Calculated properties

- FeSi-type osmium monosilicide, temperature: 300, grain: 20, mass of: Os, mass: 101.1: Boltzmann equation in r2SCAN, with Os's mass set to 101.1 mean lattice thermal conductivity at 300 K by the Boltzmann equation in r2SCAN, with one element's mass changed 18.87 W/(m K), lattice thermal conductivity in its best direction at 300 K by the Boltzmann equation in r2SCAN, with one element's mass changed 18.87 W/(m K), lattice thermal conductivity in its worst direction at 300 K by the Boltzmann equation in r2SCAN, with one element's mass changed 18.87 W/(m K), ratio of the best direction's lattice thermal conductivity to the worst's at 300 K by the Boltzmann equation in r2SCAN, with one element's mass changed 1.00, mean lattice thermal conductivity with one isotope of each element at 300 K by the Boltzmann equation in r2SCAN, with one element's mass changed 19.10 W/(m K), mean width of the phonons, as a share of their frequency, at 300 K by the Boltzmann equation in r2SCAN, with one element's mass changed 0.54 %
- ZnHg2Te3 in #9, temperature: 300, mass of: Hg, mass: 112.4: Boltzmann equation in r2SCAN+rVV10, with Hg's mass set to 112.4 mean lattice thermal conductivity at 300 K by the Boltzmann equation in r2SCAN, with one element's mass changed 0.86 W/(m K), lattice thermal conductivity in its best direction at 300 K by the Boltzmann equation in r2SCAN, with one element's mass changed 0.98 W/(m K), lattice thermal conductivity in its worst direction at 300 K by the Boltzmann equation in r2SCAN, with one element's mass changed 0.75 W/(m K), ratio of the best direction's lattice thermal conductivity to the worst's at 300 K by the Boltzmann equation in r2SCAN, with one element's mass changed 1.30, mean lattice thermal conductivity with one isotope of each element at 300 K by the Boltzmann equation in r2SCAN, with one element's mass changed 0.87 W/(m K), mean width of the phonons, as a share of their frequency, at 300 K by the Boltzmann equation in r2SCAN, with one element's mass changed 6.25 %
- Hf7Sr2O16 in #148, temperature: 300, mass of: Sr, mass: 137.3: Boltzmann equation in r2SCAN, with Sr's mass set to 137.3 mean lattice thermal conductivity at 300 K by the Boltzmann equation in r2SCAN, with one element's mass changed 5.89 W/(m K), lattice thermal conductivity in its best direction at 300 K by the Boltzmann equation in r2SCAN, with one element's mass changed 6.73 W/(m K), lattice thermal conductivity in its worst direction at 300 K by the Boltzmann equation in r2SCAN, with one element's mass changed 5.47 W/(m K), ratio of the best direction's lattice thermal conductivity to the worst's at 300 K by the Boltzmann equation in r2SCAN, with one element's mass changed 1.23, mean lattice thermal conductivity with one isotope of each element at 300 K by the Boltzmann equation in r2SCAN, with one element's mass changed 5.90 W/(m K), mean width of the phonons, as a share of their frequency, at 300 K by the Boltzmann equation in r2SCAN, with one element's mass changed 2.40 %
- ScCa2SbO6 in #14, temperature: 300, mass of: Ca, mass: 87.6: Boltzmann equation in r2SCAN, with Ca's mass set to 87.6 mean lattice thermal conductivity at 300 K by the Boltzmann equation in r2SCAN, with one element's mass changed 5.62 W/(m K), lattice thermal conductivity in its best direction at 300 K by the Boltzmann equation in r2SCAN, with one element's mass changed 5.96 W/(m K), lattice thermal conductivity in its worst direction at 300 K by the Boltzmann equation in r2SCAN, with one element's mass changed 5.43 W/(m K), ratio of the best direction's lattice thermal conductivity to the worst's at 300 K by the Boltzmann equation in r2SCAN, with one element's mass changed 1.10, mean lattice thermal conductivity with one isotope of each element at 300 K by the Boltzmann equation in r2SCAN, with one element's mass changed 5.65 W/(m K), mean width of the phonons, as a share of their frequency, at 300 K by the Boltzmann equation in r2SCAN, with one element's mass changed 2.18 %